First-principles data

WC predicts that Mg7SeSTe5 [Cm] has a unit cell volume of 862.1 Å³, a number of atoms in the cell of 28 and a volume per atom of 30.79 Å³.